r2SCAN+rVV10 run on amorphous Si–Al–B–O–N (30 at.% Si, 7.9 at.% Al, 3.7 at.% B, 20.4 at.% O and 38 at.% N) (remark: a learned potential made the glass) finished: mass per unit volume = 2.854 g/cc, elastic modulus = 186.690 GPa, average cation coordination number = 3.909, average nearest-neighbor bond length = 1.718 Å, ΔEf = -1.676 eV/atom
HSE06+D3 run on sodalite-type Ca₄Al₆WO₁₆ in I-43m, no. 217 (remark: D3 may have made this false) finished: elastic stiffness coefficient c33 = 117 GPa, elastic stiffness coefficient c44 = 56.8 GPa, elastic stiffness coefficient c66 = 56.8 GPa
r2SCAN+rVV10 run on triclinic C₈H₁₄F₂O₅ in P-1, no. 2 finished: heat of formation = -0.59 eV/atom
r²SCAN run on NbMo2Cr in F-43m finished: net magnetization = 0.15 μB/atom
r2SCAN+rVV10 run on triclinic F4 H6 O1 in P-1, no. 2 finished: energy separation ΔE to the next valence band = 0.05 eV
r²SCAN run on tetragonal Sc₄PdAg₃ intermetallic in P4/mmm, no. 123, (100)-oriented surface, terminated by PdAg₃ over 4 Sc finished: electron work function = 4.12 eV
r2SCAN+rVV10 run on Cs3AmO2Cl4 in C2/c finished: average Bader charge of Cs = 0.88 e, average Bader charge of Am = 2.27 e, average Bader charge of O = -0.91 e, average Bader charge of Cl = -0.77 e
r²SCAN run on Ta2W3Mo4 in P-3m1 finished: second-order elastic constant C11 = 438 GPa, second-order elastic constant C12 = 182 GPa, second-order elastic constant C13 = 211 GPa, second-order elastic constant C33 = 397 GPa, second-order elastic constant C44 = 146 GPa, second-order elastic constant C14 = -22.4 GPa
LDA run on SO2 in Aea2, +1.6% uniaxial strain along [100], other dimensions held finished: theoretical Eg = 2.86 eV
r2SCAN+rVV10 run on monoclinic barium aluminum selenide (Ba₃Al₂Se₆) in C2/c, no. 15, (001)-oriented surface, terminated by Ba over Se finished: Δz of surface Ba (positive away from the slab center) = -0.76 Å
r²SCAN run on monoclinic Ca₂MgIr₂In₃ intermetallic in Cm, no. 8 finished: lightness (L*) = 77, a* (CIELAB colour) = 1, yellowness (b*) = 4, C* = 4
PET-OMat-S (machine-learned potential) run on AgInZrSe3 in P21/m finished: heat of formation = -0.78 eV/atom
r²SCAN run on orthorhombic lanthanum rhodium iridium boride (La₂Rh₂Ir₃B₄) in Fmmm, no. 69 finished: Vzz at the La nucleus = 21.2 ×10²¹ V/m², EFG asymmetry parameter η at the La site = 0.87, magnitude of the La quadrupole coupling constant = 106 MHz, max. NQR freq. (La) = 20.8 MHz, Vzz at the Rh nucleus = 5.22 ×10²¹ V/m²
r²SCAN run on tetragonal titanium niobium germanide (Ti₂NbGe₂) in P4/mbm, no. 127 finished: average volume of titanium atoms by Bader partitioning = 11.0 Å³, average volume of niobium atoms by Bader partitioning = 18.7 Å³, average volume of germanium atoms by Bader partitioning = 20.0 Å³
r²SCAN run on Yb3Ag2 in P4/mbm finished: ρ × λ (worst axis) = 25.2 ×10⁻¹⁶ Ω m²
r2SCAN+rVV10 run on monoclinic C₄H₇N₃O₂ in P2₁/c, no. 14 finished: E_hull = 94 meV atom⁻¹, cohesive energy = 4.65 eV/atom, crystal density = 1.62 g/cc